First-principles data

rock-salt CdS [Fm-3m]
functional: PBEsol
conventional cell volume (Z = 4): 158.3 Å³

Na2SnF6 [P-31m]
functional: r²SCAN
conventional cell volume (9 atoms): 120.3 Å³

MgZn3Sb4 [P21]
functional: r²SCAN
conventional cell volume (16 atoms): 406.9 Å³

Si [C2/m]
functional: PBEsol
conventional cell volume: 334.3 Å³
number of atoms in the cell: 16
volume per atom: 20.89 Å³

CaO
functional: LDA
conventional cell volume (Z = 4): 104.3 Å³

C13H10N4Se5 [C2]
functional: r2SCAN+D3(BJ)-ATM
conventional cell volume (64 atoms): 807.5 Å³
volume per atom: 12.62 Å³

Ca6SnO8 [Fm-3m]
functional: HSE06
conventional cell volume (Z = 4): 864.0 Å³

C18H12Br2S4 [P21/c]
functional: r2SCAN+rVV10
conventional cell volume: 894.2 Å³
number of formula units Z: 2
volume per atom: 12.42 Å³